K2Zn2BiAs (space group P-6m2) | r²SCAN+rVV10 | 3p orbital population per K atom (occupied states) 6.0 | K 3p-band center vs. EF (occupied states) -14.94 eV | 3d orbital population per Zn atom (occupied states) 10 | Zn 3d-band center vs. EF (occupied states) -7.69 eV | 6s orbital population per Bi atom (occupied states) 1.8 | Bi 6s-band center vs. EF (occupied states) -11.12 eV